DFT results

According to r2SCAN+rVV10, Na3CrTi2Te6 (C2/m) has an enthalpy of formation of -0.89 eV/atom. At the r2SCAN level, Sc3PtSn3 (C2/m) shows an enthalpy of formation of -0.80 eV/atom. According to r2SCAN, calcite-type aluminum orthoborate has an enthalpy of formation of -2.96 eV/atom. At the PET-OMAD-S (machine-learned potential) level, HfNb3P2 (I4mm) shows an enthalpy of formation of -0.87 eV/atom.